compound & symmetry & method & average electronic contribution to the dielectric constant \\
\hline
Ba₄B₁₁O₂₀F & Cmc2₁ & r2SCAN & 2.68 \\